Compound; Space group; Functional; Remark; Result
LaAu4Ag; F-43m; PET-OMat-S (machine-learned potential); -; "cell volume (24 atoms) 499.4 Å³; volume per atom 20.81 Å³"
Ge2Sn5C; Pm; DFT-PBE; -; "unit-cell volume 223.1 Å³; number of atoms in the cell 8"
orthorhombic LaTe₂S; Cmcm; rev-vdW-DF2; -; volume of the conventional unit cell (Z = 4) 456.3 Å³
orthorhombic molybdenum monoarsenide (MoAs); Cmcm; AM05; -; "unit cell volume 128.3 Å³; number of formula units Z 4; volume per atom 16.04 Å³"
orthorhombic Rh₃Au; Cmmm; r2SCAN-L; -; volume of the unit cell (8 atoms) 119.9 Å³
tetragonal tantalum tetratelluride (TaTe₄); P4/mcc; DFT-r2SCAN; -; "unit cell volume (Z = 2) 303.0 Å³; volume per atom 30.30 Å³"
rock-salt lanthanum monotelluride; -; vdW-DF2; -; unit cell volume (8 atoms) 299.0 Å³
Ta3Nb3C2P4; P-3m1; MACE-MPA-0 (machine-learned potential); -; "unit cell volume 170.0 Å³; number of formula units Z 1; volume per atom 14.17 Å³"
hexagonal LaAu₃Cu₂; P6/mmm; MACE-MPA-0 (machine-learned potential); -; unit cell volume (6 atoms) 116.7 Å³
Cu3TaSeS2Te; Cm; DFT-r2SCAN; -; "volume of the unit cell (Z = 2) 361.3 Å³; volume per atom 22.58 Å³"
rhombohedral CdCuSe₂; R3m; DFT-PBEsol; -; "unit cell volume (hexagonal axes) 281.2 Å³; number of formula units Z 3"
hexagonal aluminium nitride (AlN); P6₃/mmc; rev-vdW-DF2; -; cell volume (4 atoms) 61.96 Å³
orthorhombic Rh₆ZnPt; Cmmm; DFT-r2SCAN; -; volume of the unit cell (Z = 2) 221.8 Å³
trigonal LiBaThZnSi₂; P3m1; DFT-r2SCAN; -; "unit cell volume 145.4 Å³; number of atoms in the cell 6"
orthorhombic MoRh₂; Cmcm; DFT-HSE06; -; conventional cell volume (12 atoms) 167.0 Å³
tetragonal Fe₂RuIn₃; P4/mmm; HSEsol; doubtful: the cell isn't fully relaxed; "unit-cell volume 99.53 Å³; number of atoms in the cell 6; volume per atom 16.59 Å³"
Mg2PSb3; Cmc21; DFT-PBEsol; -; cell volume V (24 atoms) 735.4 Å³
rhombohedral Ta₂BSe₂; R3̄m; r2SCAN+D4; -; "unit cell volume (hexagonal axes) 269.5 Å³; number of atoms in the cell 15; volume per atom 17.97 Å³"
NiAs-type MnSe; P63/mmc; DFT-r2SCAN; -; unit cell volume (4 atoms) 78.96 Å³
orthorhombic SrGeSe₂; Pmc2₁; r2SCAN+rVV10; -; "unit cell volume 206.5 Å³; number of formula units Z 2"
hexagonal Sc₃Pd₂Ga₄; P6̄; DFT-HSE06; -; unit cell volume (9 atoms) 156.7 Å³
rhombohedral BiSb₃Se₂Te₄; R3m; PBE+D3(BJ); -; "unit cell volume (hexagonal axes) 905.4 Å³; number of formula units Z 3"
rhombohedral ordered InP₀.₂As₀.₄Sb₀.₄; R3m; DFT-PBE; -; "cell volume (hexagonal axes) 949.3 Å³; number of atoms in the cell 30; volume per atom 31.64 Å³"
monoclinic KLaP₂Se₆; P2₁; r2SCAN+rVV10; -; "cell volume V 543.4 Å³; number of atoms in the cell 20"